DFT results

tetragonal La2Ir4InAs3 [P-4m2] by r2SCAN => occupied As 4p band centre relative to EF -4.91 eV
monoclinic La6Sb2AsSe3 [C2/m] by r2SCAN+rVV10 => occupied Se 4p band centre relative to EF -4.27 eV
tetragonal Cu2AsS4 [I-42m] by r2SCAN => occupied S 3p band centre relative to EF -3.36 eV
monoclinic NiInTaSe3 [P21/m] by r2SCAN => occupied Ta 5d band centre relative to EF -3.69 eV, number of electrons in occupied 4p states per Se atom 4.5, occupied Se 4p band centre relative to EF -4.19 eV